HISS run on intermetallic BaMgAg2Ga in #44 (remark: doubtful: it relaxed to a cell whose proportions differ from the given one's by over 8%) finished: electronic density of states near the Fermi level (within about 0.2 eV) = 0.463 states/eV per atom
PBEsol run on Ti3CO8 in P1 finished: calculated density = 2.037 g/cm^3, mean nearest-neighbor separation = 1.628 Å, a-axis length = 5.147 Å, cell length b = 7.276 Å, lattice constant c = 7.299 Å, average distance from the Ti site to its 4 nearest neighbors = 1.809 Å
r2SCAN+rVV10 run on Ba3OTe2 in #62 finished: average atomic basin volume of barium from Bader analysis = 29.3 Å³, average atomic basin volume of oxygen from Bader analysis = 19.1 Å³, average atomic basin volume of tellurium from Bader analysis = 55.5 Å³
r2SCAN run on SrCa8Sb6 in R-3, neutral Sb vacancy, 30-atom cell finished: total magnetization of the cell = 1 μB, maximum spin magnetic moment on a single atom = 0.133 μB
r2SCAN run on alpha-Dy2S3, for T = 600 K finished: lattice heat conductivity = 1.3 W m⁻¹ K⁻¹, isotopically pure lattice thermal conductivity = 1.3 W m⁻¹ K⁻¹, lattice thermal conductivity at a grain size of 100 nm = 1.2 W m⁻¹ K⁻¹, lattice thermal diffusivity (D_lat) = 0.71 mm²/s, CV = 1.89 MJ/(m³ K), anharmonic phonon line width in % of frequency (heat-capacity-weighted average) = 4.8
r2SCAN run on Ag2BiHg2Al4SbTe6 in #25 finished: calculated density = 5.94 g/cm^3, energy above the lowest-energy combination of other phases = 75 meV per atom, cohesive energy (E_coh) = 2.75 eV atom⁻¹
r2SCAN+U run on BiVO3F in P21/c finished: single-crystal elastic constant C44 = 43.5 GPa, single-crystal elastic constant C55 = 33.0 GPa, single-crystal elastic constant C66 = 44.3 GPa, single-crystal elastic constant C15 = 1.4 GPa, single-crystal elastic constant C25 = 6.9 GPa, single-crystal elastic constant C35 = -13.7 GPa
r2SCAN+U run on Y2MgMnO6 in C2/m finished: yttrium 4d occupation number per atom = 1.2, centre of gravity of the occupied Y 4d states with respect to the top of the valence band = -2.58 eV, manganese 3d occupation number per atom = 4.8, centre of gravity of the occupied Mn 3d states with respect to the top of the valence band = -3.56 eV, oxygen 2p occupation number per atom = 5.0, centre of gravity of the occupied O 2p states with respect to the top of the valence band = -2.11 eV
r2SCAN+rVV10 run on VS2 (vanadium sulfide) in #42 finished: largest on-site spin moment (sphere-integrated) = 0.92 μB
r2SCAN run on Zr4CuO2 (zirconium copper oxide) in #63 finished: electron-phonon resistivity at 300 K = 54.7 μΩ cm
r2SCAN run on intermetallic Co3Ir in #44 finished: mean Bader charge on cobalt atoms = 0.22 e, mean Bader charge on iridium atoms = -0.66 e
r2SCAN run on B2 ScRh in Pm-3m, (111) surface, ending in half a plane of Rh over Sc finished: surface formation energy = 2.01 J/m²
r2SCAN+rVV10 with HSE06 band edges run on Pm-3m LaSn3(110) on Pnma YScO3(001) (remark: this method failed a lab check: a barrier's change between two metals on one substrate) finished: electron Schottky barrier = 2.50 eV, hole Schottky barrier = 3.80 eV
r2SCAN run on intermetallic TiCr5Ga2 in #115 finished: single-crystal elastic constant C11 = 208 GPa, single-crystal elastic constant C12 = 37.4 GPa, single-crystal elastic constant C13 = 49.7 GPa, single-crystal elastic constant C33 = 176 GPa, single-crystal elastic constant C44 = 74.3 GPa, single-crystal elastic constant C66 = 75.3 GPa
r2SCAN run on V6Mo3Ru in P21/m finished: Fermi-level density of states = 0.61 per eV per atom
r2SCAN+rVV10 run on FrHg5Cl11 in C2/m finished: average atomic basin volume of francium from Bader analysis = 38.7 Å³, average atomic basin volume of mercury from Bader analysis = 22.2 Å³, average atomic basin volume of chlorine from Bader analysis = 29.5 Å³
the study of adsorption in HSE06 (starting from r2SCAN+rVV10's structures) run on Cs2HfF6 in P-3m1, (0001) surface finished: hybrid-DFT (HSE06) adsorption energy for *H = 2.28 eV
MS2 run on Ge5Si2 in #44, neutral Va_Ge (site 5 of 6), cell size N_atoms = 28 finished: theoretical HOMO-LUMO gap = 0.000 eV
r2SCAN run on intermetallic Sr3CaZn in #12 finished: maximum ρλ over the transport axes = 112 ×10⁻¹⁶ Ω m², transport spin polarization = 6 %
r2SCAN run on Zr2Si/Si(111), with Pt segregated at the interface finished: interfacial energy γ = 0.19 J/m²
r2SCAN run on intermetallic Nb2Mn3Ru in #194 finished: Fermi-level density of states = 0.81 per eV per atom
HSE06 with spin–orbit coupling run on ordered Hg0.5Zn0.5O in #166, conduction electrons finished: thermoelectric power at room temperature and a carrier density of 1e+18 cm⁻³ = -386 μV/K, thermoelectric power at room temperature and a carrier density of 1e+19 cm⁻³ = -201 μV/K, thermoelectric power at room temperature and a carrier density of 1e+20 cm⁻³ = -114 μV/K, thermoelectric power at room temperature and a carrier density of 1e+21 cm⁻³ = -46 μV/K
r2SCAN+rVV10 shifted to the HSE06 gap run on Rb2CaNpTe4 (rubidium calcium neptunium telluride) in #10 finished: refractive index (589 nm, 50° from c) = 2.44, refractive index along the b axis at 589 nm = 2.76, 589 nm refractive index along an indicatrix axis inclined at 33° to a = 2.98
r2SCAN with spin–orbit coupling run on Bi2In4S9 in P21/m finished: thermopower S (undoped, T = 900 K) = -614 μV/K
r2SCAN run on intermetallic MgAl5 in #187 finished: nearest-neighbour spacing d(Al–Al) = 2.82 Å, nearest-neighbour spacing d(Mg–Mg) = 2.89 Å
r2SCAN run on Ir2Zn3 in C2/m finished: formation energy = -0.18 eV atom⁻¹
SevenNet-l3i5 (machine-learned potential) run on LiLaS2 (lithium lanthanum sulfide) in #166 finished: VRH shear modulus G = 9.77 GPa, isotropic Young's modulus in the Voigt–Reuss–Hill (VRH) scheme = 27.12 GPa, second-order elastic constant C11 = 80.68 GPa, second-order elastic constant C12 = 38.16 GPa, second-order elastic constant C13 = 22.48 GPa, second-order elastic constant C33 = 51.82 GPa
r2SCAN run on intermetallic ZrNi in #51 finished: maximum ρλ over the transport axes = 21.0 ×10⁻¹⁶ Ω m²
r2SCAN run on Nb3Pt4Ga2 in C2/m finished: mean Bader charge on niobium atoms = 1.21 e, mean Bader charge on platinum atoms = -1.10 e, mean Bader charge on gallium atoms = 0.38 e
r2SCAN+rVV10 run on Cu(100) [Fm-3m]/BaTiO3(100) [P4mm] interface (remark: this method failed a lab check: work of separation) finished: interface separation energy = 1.40 J/m²
r2SCAN run on Ba2YF8 (barium yttrium fluoride) in #12 finished: magnetic Curie temperature = 31 K, molecular-field ordering temperature = 40 K, Curie-Weiss temperature θCW = 40 K, total magnon bandwidth W_mag = 65 meV
r2SCAN+rVV10 run on C11H13N5O4S in #2 finished: carbon 2p occupation number per atom = 2.5, centre of gravity of the occupied C 2p states with respect to the top of the valence band = -5.78 eV, hydrogen 1s occupation number per atom = 0.6, centre of gravity of the occupied H 1s states with respect to the top of the valence band = -6.34 eV, oxygen 2p occupation number per atom = 4.4, centre of gravity of the occupied O 2p states with respect to the top of the valence band = -4.85 eV